{"compound": "Ir₂Co₃PtAl₂", "space_group": "Pmmm", "system": "+1% biaxial strain in the (001) plane, other dimensions held", "method": "PBEsol+DMFT", "electronic heat capacity coefficient γ [mJ/(mol K²)]": 60.536}